{"compound": "AuNiTe", "space_group": "Cm", "method": "r2SCAN+rVV10", "mean atomic volume [Å³/atom]": 18}
{"compound": "ordered Ga₀.₄In₀.₆N", "space_group": "C2/m", "method": "SevenNet-l3i5 (machine-learned potential)", "mean atomic volume [Å³/atom]": 12}